First-principles data

r²SCAN with spin–orbit coupling run on Sc₅CoPd₄ in P4/mmm finished: MAE density = -0.013 MJ/m³, magnetic anisotropy energy (MAE) = -0.015 meV per magnetic atom